| Formula | Space group | Case | Method | Result |
|---|---|---|---|---|
| C4H12I4N2 | P-1, No. 2 | under an applied pressure of 9 GPa | HSE06+D3 | first-shell H bond distance (max.) 1.089 angstrom; relative volume variation -28.53 % |
| LaInAs | P4/nmm, No. 129 | - | r2SCAN+rVV10 | ε′(633 nm) 4.7; optical dielectric constant (imaginary part, 633 nm) 7.1 |